Simulation summary

We ran r2SCAN on tetragonal Li4O in #141 and found that its net spin moment is 0.0 μB per atom.
When ScNb2N3 in C2/m is calculated with r2SCAN, the net spin moment is 0.0 μB per atom.
We ran r2SCAN on tetragonal Zn4BeS5 in #119 and found that its net spin moment is 0.0 μB per atom.
When tetragonal MnPt in #123 is calculated with BLYP (remark: in its own antiferromagnetic order), the net spin moment is 0.0 μB per atom.